Calculations on CaF2-type cobalt disilicide with PBE yield a cell volume of 153.8 Å³ and a number of formula units Z of 4. Calculations on BaGeF in R-3m, no. 166 with HSE06 yield a cell volume (hexagonal axes) of 431.4 Å³ and a number of formula units Z of 6. Calculations on YScHf in I4mm, no. 107 with MS-PBEl yield a cell volume of 158.2 Å³, a number of atoms in the cell of 6 and a volume per atom of 26.36 Å³. Calculations on NaBa4Ta3O12 in Im-3m, no. 229 with HSE06 yield a cell volume (Z = 2) of 566.9 Å³. Calculations on RbZn2InO4 in R-3m with HSE06 yield a cell volume (hexagonal axes) of 329.3 Å³ and a number of atoms in the cell of 24. With r2SCAN, we obtain for SrBiO3 in Pnma, no. 62 a cell volume (20 atoms) of 310.0 Å³. With SevenNet-0 (machine-learned potential), we obtain for Sb2S2Te in I4/mmm a cell volume of 253.3 Å³, a number of atoms in the cell of 10 and a volume per atom of 25.33 Å³. With r2SCAN, we obtain for NaIrS2 in R3m, no. 160 a cell volume (hexagonal axes, Z = 3) of 217.8 Å³. With r2SCAN, we obtain for SrAuAl2 in Cmcm, no. 63 a cell volume of 723.2 Å³, a number of formula units Z of 8 and a volume per atom of 22.60 Å³. With PET-MAD-S 1.6 (machine-learned potential), we obtain for TiWO5 in Pmn21 a cell volume of 183.2 Å³ and a number of atoms in the cell of 14. With vdW-DF3-opt1, we obtain for Zr3AlO in Cmcm a cell volume (Z = 4) of 340.1 Å³ and a volume per atom of 17.00 Å³. Calculations on CdAgCu in I4mm, no. 107 with HSE06 yield a cell volume (Z = 2) of 100.4 Å³. With vdW-DF3-opt2, we obtain for gold(III) phosphate in C2/c, no. 15 a cell volume (Z = 4) of 333.8 Å³. With PBEsol, we obtain for Cd2GeSiO6 in R3, no. 146 a cell volume (hexagonal axes) of 325.2 Å³ and a number of formula units Z of 3. Calculations on CaBi2HfO6 in R3, no. 146 with HSE06 yield a cell volume (hexagonal axes) of 458.7 Å³, a number of atoms in the cell of 30 and a volume per atom of 15.29 Å³. Calculations on InAlNAs in R3m, no. 160 with MACE-MPA-0 (machine-learned potential) yield a cell volume (hexagonal axes) of 230.6 Å³ and a number of formula units Z of 3. With r2SCAN, we obtain for HfAuAl in Amm2, no. 38 a cell volume of 107.9 Å³, a number of formula units Z of 2 and a volume per atom of 17.99 Å³. Calculations on Sb2TeSe2 in R-3m, no. 166 with r2SCAN+rVV10 yield a cell volume (hexagonal axes) of 434.1 Å³ and a number of atoms in the cell of 15. With r2SCAN+D3(BJ), we obtain for ZrSn4S4Se6 in P3m1 a cell volume of 372.5 Å³, a number of formula units Z of 1 and a volume per atom of 24.83 Å³. With PBEsol, we obtain for Pd4Te3Se5 in P3m1, no. 156 a cell volume (12 atoms) of 250.7 Å³ and a volume per atom of 20.89 Å³. Calculations on Os4Ir2B5 in P6_3/mmc, no. 194 with r2SCAN yield a cell volume of 236.9 Å³, a number of formula units Z of 2 and a volume per atom of 10.77 Å³. Calculations on SrCaSCl2 in P2/m with rVV10 yield a cell volume (10 atoms) of 275.8 Å³. With N12, we obtain for Zr2O in P-3m1, no. 164 a cell volume (Z = 1) of 47.24 Å³ and a volume per atom of 15.75 Å³. Calculations on MgHSCl in Pmn21 with r2SCAN yield a cell volume of 139.8 Å³ and a number of atoms in the cell of 8. With PET-OMat-S (machine-learned potential), we obtain for CsRbCd2Br6 in Fm-3m, no. 225 a cell volume of 1407 Å³ and a number of formula units Z of 4. Calculations on Pb2ErNbO6 in Fm-3m, no. 225 with MACE-MPA-0 (machine-learned potential) yield a cell volume (Z = 4) of 596.3 Å³. Calculations on Ti2IrNiGe2 in Pmn2_1, no. 31 with PET-OMat-S (machine-learned potential) yield a cell volume (Z = 2) of 177.8 Å³. Calculations on Hg2Mn2S3Te in Pm with HSE06 yield a cell volume of 210.2 Å³ and a number of formula units Z of 1. With PBEsol, we obtain for α-NaVO2 (remark: not the ground state) a cell volume (hexagonal axes) of 122.5 Å³ and a number of formula units Z of 3. With SevenNet-l3i5 (machine-learned potential), we obtain for HgGa2Te2Se2 in P1, no. 1 a cell volume (Z = 1) of 214.7 Å³. Calculations on Ni5Fe4Te4 in I4/m with r2SCAN yield a cell volume (26 atoms) of 446.9 Å³. Calculations on WMoN2 in Pnnm, no. 58 with PET-MAD-S 1.6 (machine-learned potential) yield a cell volume (8 atoms) of 79.85 Å³.